Mo3Pt2Ta3 in R32 was studied in SevenNet-l3i5 (machine-learned potential), where its lowest zone-centre optic mode frequency (negative when imaginary) equals 75.54 cm⁻¹.
CuPtSrZn in R3m was studied in HSE06, where its lowest zone-centre optic mode frequency (negative when imaginary) equals 68.96 cm⁻¹.
CaIrSn in P4/nmm was studied in PBEsol, where its lowest zone-centre optic mode frequency (negative when imaginary) equals 84.86 cm⁻¹.
Within PBEsol, Mg5Te6Zn in P-31m (ε_[0001] = -2%, uniaxial) is found to have a lowest zone-centre optic mode frequency (negative when imaginary) of 47.66 cm⁻¹.